First-principles data

AgNb$_{3}$S$_{6}$ in P6$_{3}$/mcm was studied in DFT (r2SCAN), where its R(450 nm) equals 41 %, its R(550 nm) equals 34 %, its R(633 nm) equals 28 % and its R(650 nm) equals 28 %.
Within DFT (r2SCAN), Fe$_{4}$PdPt$_{3}$ in Pmmm is found to have a Fe-site μ$_{spin}$ magnitude (incl. SOC) of 3.28 μB, a Pd-site μ$_{spin}$ magnitude (incl. SOC) of 0.37 μB, a Pt-site μ$_{spin}$ magnitude (incl. SOC) of 0.41 μB and a total spin magnetic moment with spin-orbit coupling of 14.20 μB per formula unit.